Simulation summary

* monoclinic CsLiCl$_2$ [C2/c]: DFT-PBEsol cell volume V 928.0 Å³, number of formula units Z 8, volume per atom 29.00 Å³
* Ba2CaZn [Cmm2]: HISS+SOC conventional cell volume (8 atoms) 363.0 Å³, volume per atom 45.38 Å³
* rhombohedral Cs$_4$STe [R$\bar{3}$m]: MACE-MPA-0 (machine-learned potential) unit cell volume (hexagonal axes) 942.8 Å³, number of formula units Z 3
* monoclinic CsAlS$_2$ [C2/c]: r2SCAN+rVV10 unit-cell volume 1772 Å³, number of atoms in the cell 64
* tetragonal KAg$_2$PS$_4$ [I$\bar{4}$2m]: rVV10 cell volume V 368.2 Å³, number of formula units Z 2, volume per atom 23.01 Å³
* Fe5Al8 [I-43m]: DFT-r2SCAN volume of the conventional unit cell 683.8 Å³, number of formula units Z 4
* tetragonal Zr$_2$WC$_2$ [P4/mbm]: PET-MAD-S 1.6 (machine-learned potential) unit cell volume (10 atoms) 130.5 Å³
* monoclinic C$_{12}$H$_8$O$_4$Pb [C2/c]: r2SCAN+rVV10 conventional cell volume 1027 Å³, number of atoms in the cell 100
* orthorhombic Hf$_3$Mn$_2$In [Cmmm]: AM05 conventional cell volume 205.1 Å³, number of formula units Z 2, volume per atom 17.09 Å³
* rhombohedral CaB$_2$SnO$_6$ [R$\bar{3}$]: DFT-PBEsol unit cell volume (hexagonal axes, Z = 3) 330.8 Å³
* anatase TiO$_2$: DFT-PBE volume of the conventional unit cell (Z = 4) 140.3 Å³, volume per atom 11.69 Å³
* monoclinic Sc$_4$GeO$_8$ [C2/m]: DFT-r2SCAN unit cell volume (26 atoms) 310.2 Å³